Task: estimate the r2SCAN+U result for Cr2 O8 Sn1 Te1 in Cmmm.
Answer: net magnetic moment 0.00 μB per formula unit

Q: What does N12 give for Mn2FeCoAl2 in P4mm (remark: another spin order may be lower)?
A: The net magnetic moment is 3.61 μB per formula unit.

Q: What does r2SCAN+U give for nickel rhodite in Imma?
A: The net magnetic moment is 0.00 μB per formula unit.

Q: What does r²SCAN give for MnCu₂Al₃ intermetallic in P4/mmm?
A: The net magnetic moment is 2.89 μB per formula unit.

Task: estimate the GGA-PBEsol result for Co₃RuNi₂Ga₆ intermetallic in I4mm (remark: another spin order may be lower).
Answer: net magnetic moment 0.50 μB per formula unit

Task: estimate the r²SCAN result for FeNi intermetallic in Pm3̄m.
Answer: net magnetic moment 3.82 μB per formula unit

Task: estimate the vdW-DF3-opt2 result for NaSrMgBiTe in P4/nmm.
Answer: net magnetic moment 0.00 μB per formula unit

Q: What does AM05 give for Mo2N in I41/amd?
A: The net magnetic moment is 0.00 μB per formula unit.

Q: What does r²SCAN give for NaPdAs (sodium palladium arsenide) in Cmcm?
A: The net magnetic moment is 0.00 μB per formula unit.

Task: estimate the HSE result for Mg₃Al₂P₄ (magnesium aluminum phosphide) in I222.
Answer: net magnetic moment 0.00 μB per formula unit

Task: estimate the r²SCAN result for Rb₂Zn₃O₄ (rubidium zinc oxide) in C2/c.
Answer: net magnetic moment 0.00 μB per formula unit

Task: estimate the r²SCAN result for BaMg₂O₃ (barium magnesium oxide) in C2/m.
Answer: net magnetic moment 0.00 μB per formula unit

Q: What does r²SCAN give for Lu₂CoRu₃ intermetallic in R3̄m?
A: The net magnetic moment is 0.84 μB per formula unit.

Q: What does TPSS give for Co₃Fe intermetallic in P6₃/mmc?
A: The net magnetic moment is 7.29 μB per formula unit.

Q: What does r²SCAN give for LiInF4 in P312?
A: The net magnetic moment is 0.00 μB per formula unit.

Task: estimate the r²SCAN result for L12 yttrium trialuminide.
Answer: net magnetic moment 0.00 μB per formula unit